First-principles data

Task: estimate the r2SCAN meta-GGA result for the (10-11) surface of Ti5Ga4 (space group P63/mcm) (ending in Ga over Ti and TiGa).
Answer: electron work function 4.05 eV

Q: What does DFT (PBEsol) give for substitutional palladium on the rhodium site in RhCo$_2$ (space group Fd$\bar{3}$m, cubic) (1 in 8)?
A: The lattice constant a is 6.565 angstrom, the average distance from the impurity site to the 16 nearest atoms is 2.765 angstrom and the ΔV/V (per-atom volumes) is 0.279 %.

Task: estimate the r2SCAN meta-GGA result for MgZr$_6$Zn$_2$ (space group C2/m, monoclinic).
Answer: Zn quadrupolar coupling constant C$_Q$ (absolute value) 9.02 MHz and highest-frequency Zn NQR line 2.39 MHz

Q: What does HSE06+SOC give for positive charge carriers (holes) in AgZn$_2$F$_5$ (space group Cmcm, orthorhombic)?
A: The thermoelectric power (TEP) at 600 K with doping of 1e+18 per cubic centimetre is 808 μV K⁻¹, the thermoelectric power (TEP) at 600 K with doping of 1e+19 per cubic centimetre is 609 μV K⁻¹, the thermoelectric power (TEP) at 600 K with doping of 1e+20 per cubic centimetre is 410 μV K⁻¹ and the thermoelectric power (TEP) at 600 K with doping of 1e+21 per cubic centimetre is 209 μV K⁻¹.